LiBC (P63/mmc) | r²SCAN | rms vibrational amplitude of lithium in the c direction at 298 K: 0.104 angstrom | rms thermal displacement of Li atoms normal to the c axis at 298 K: 0.096 angstrom | rms vibrational amplitude of boron in the c direction at 298 K: 0.070 angstrom | rms thermal displacement of B atoms normal to the c axis at 298 K: 0.053 angstrom | rms vibrational amplitude of carbon in the c direction at 298 K: 0.080 angstrom | rms thermal displacement of C atoms normal to the c axis at 298 K: 0.050 angstrom
Ag2GeTeO6 (P-31c), 600 K | r²SCAN | phonon frequency below which 50% of the heat is carried: 187 1/cm | phonon frequency below which 90% of the heat is carried: 358 1/cm
CaIn2O4 (Cmcm) | r²SCAN | static εr: 18.0
YTiO3 (Cc) | r²SCAN+U | average Bader volume per Y atom: 12.0 Å^3 | average Bader volume per Ti atom: 9.6 Å^3 | average Bader volume per O atom: 14.1 Å^3
Im-3m W(110)/I4/mmm OsAl2(001) interface, coincidence cell 2 | r²SCAN+rVV10 with HSE06 band edges (remark: this method failed a lab check: a barrier's change between two metals on one substrate) | n-type SBH: 0.375 eV | p-type SBH: 0.659 eV
PdVS2 (R-3m) | r²SCAN | resistivity × MFP, worst axis: 40.7 ×10⁻¹⁶ Ω m²
ZnNi2O3(O2) (C2/m) | r²SCAN+U (remark: has imaginary modes) | softest phonon mode frequency (negative if unstable): -248 1/cm
CdZn4Se5 (R3m), -2.25% (0001) biaxial strain, out-of-plane dimension fixed | Stillinger-Weber (force field) | min. optical phonon freq. at Γ (imag. as negative): 40.37 1/cm